{"formula": "Pt4Ge3Si", "sg": "Pm", "xc": "DFT (r2SCAN)", "reflectance (450 nm) [%]": 54, "reflectance (550 nm) [%]": 47, "reflectance (633 nm) [%]": 47, "reflectance (650 nm) [%]": 47}
{"formula": "tetragonal ordered Hf0.5Ti0.5Au2", "sg": "P4/mmm", "xc": "DFT (r2SCAN)", "hydrostatic bulk modulus [GPa]": 161}
{"formula": "hexagonal LaY6Sc2", "sg": "P-62m", "xc": "DFT (r2SCAN)", "resistivity times mean free path along worst axis [×10⁻¹⁶ Ω m²]": 50.3, "spin polarisation of current [%]": 20}
{"formula": "LaMgIrZn2", "sg": "Imm2", "xc": "DFT (r2SCAN)", "plasma frequency [eV]": 4.33, "rms Fermi velocity [×10⁵ m/s]": 5.81, "resistivity times mean free path [×10⁻¹⁶ Ω m²]": 16.4, "lowest plasma frequency [eV]": 4.10, "highest plasma frequency [eV]": 4.50, "resistivity times mean free path along best axis [×10⁻¹⁶ Ω m²]": 14.9}
{"formula": "NbIr6Zn5", "sg": "Cmmm", "xc": "DFT (r2SCAN)", "permittivity at 633 nm (ε1)": 7.5, "permittivity at 633 nm (ε2)": 19}
{"formula": "monoclinic Sr2P2S6", "sg": "P2_1/c", "case": "T/K = 300", "xc": "DFT (r2SCAN)", "frequency below which heat is carried (50%) [cm-1]": 35, "frequency below which heat is carried (90%) [cm-1]": 75}
{"formula": "orthorhombic ZrPdAl2", "sg": "Pnma", "xc": "DFT (r2SCAN)", "field gradient Vzz (Zr) [×10²¹ V/m²]": -0.99, "field gradient's asymmetry (Zr)": 0.14, "quadrupole coupling size (Zr) [MHz]": 4.20, "highest NQR line (Zr) [MHz]": 1.25, "field gradient Vzz (Pd) [×10²¹ V/m²]": 2.22, "field gradient's asymmetry (Pd)": 0.25}
{"formula": "C8H10Cl2N6Zn", "sg": "C2/c", "xc": "r2SCAN+rVV10", "elastic constant (C11) [GPa]": 21.5, "elastic constant (C12) [GPa]": 6.1, "elastic constant (C13) [GPa]": 7.6, "elastic constant (C22) [GPa]": 20.0, "elastic constant (C23) [GPa]": 12.8, "elastic constant (C33) [GPa]": 33.4}
{"formula": "monoclinic ScInTeSe", "sg": "Pm", "case": "superlattice with 2/2 periodicity", "xc": "DFT-PBEsol", "calculated band gap [eV]": 0.16}
{"formula": "monoclinic XeC2O4F2", "sg": "C2/m", "xc": "HSE06+BSE", "binding energy of the lowest direct exciton [eV]": 4.073}
{"formula": "Zr2FeNi9", "sg": "P4/mmm", "xc": "hybrid DFT (HSE06)", "net magnetic moment [μB per atom]": 0.50}
{"formula": "MgBeZn2Te4", "sg": "P3m1", "xc": "DFT (r2SCAN)", "lattice constant a [Å]": 4.284, "lattice constant c [Å]": 14.27, "density [g/cm³]": 4.939, "mean distance to the nearest neighbour [Å]": 2.597}
{"formula": "trigonal Sn2S2SeTe", "sg": "P3m1", "xc": "r2SCAN+rVV10", "lowest optical phonon at the zone centre (negative if imaginary) [cm⁻¹]": 22.43}
{"formula": "YHfInGa", "sg": "F-43m", "xc": "MACE-MPA-0 (machine-learned potential)", "volume [Å³ per atom]": 22.8}
{"formula": "CeRh2P2", "sg": "P4/nmm", "case": "(112) surface, ending in Rh over P", "xc": "DFT (r2SCAN)", "work function [eV]": 3.90}
{"formula": "tetragonal FeNiIr2", "sg": "I-4m2", "xc": "DFT (r2SCAN)", "net magnetic moment [μB per atom]": 1.00}
{"formula": "tetragonal Hf2ZrP2", "sg": "P4/mbm", "xc": "DFT (r2SCAN)", "formation energy [eV per atom]": -1.22}
{"formula": "monoclinic La3Mg", "sg": "C2/m", "xc": "DFT (r2SCAN)", "width of hyperbolic range [eV]": 0.00, "mean interband ε2 from 800 to 2500 nm": 56}
{"formula": "rhombohedral V2Rh2C", "sg": "R-3m", "xc": "DFT (r2SCAN)", "formation energy [eV per atom]": -0.45}
{"formula": "monoclinic samarium iodate", "sg": "P2_1/c", "case": "Ca substituting for Sm", "xc": "r2SCAN with HSE06 band edges", "zero phonon line (electron capture at charge 0) [eV]": 3.87, "relaxation energy (electron capture at charge 0) [eV]": 1.27, "mean phonon energy (electron capture at charge 0) [meV]": 49, "lower bound on the Huang Rhys factor (electron capture at charge 0)": 25.6, "classical barrier to nonradiative capture (electron capture at charge 0) [eV]": 1.34, "emission peak if radiative (electron capture at charge 0) [eV]": 2.60}
{"formula": "BaRu2P2", "sg": "I4/mmm", "xc": "DFT (r2SCAN)", "mean Bader charge (Ba) [e]": 1.34, "mean Bader charge (Ru) [e]": -0.11, "mean Bader charge (P) [e]": -0.56}
{"formula": "hexagonal Sr6GaN5", "sg": "P6_3/mcm", "xc": "DFT (r2SCAN)", "band gap's slope at 300 K (by thermal expansion) [meV/K]": 0.06, "band gap's zero point shift (by thermal expansion) [meV]": 10, "band gap's shift at 300 K (by thermal expansion) [meV]": 22}
{"formula": "orthorhombic RuCo2Ni2Al5", "sg": "Amm2", "case": "(010) facet, 4.0 Å slab", "xc": "DFT-PBEsol", "mean distance to the nearest neighbour [Å]": 2.438, "distance between the film's outermost nuclei [Å]": 2.909, "shortest distance between two atoms [Å]": 2.395}
{"formula": "monoclinic C12H8AuN5O3", "sg": "C2", "case": "(001) plane strained biaxially by -0.75%", "xc": "r2SCAN+D3(BJ)", "volume [Å³ per atom]": 11.2}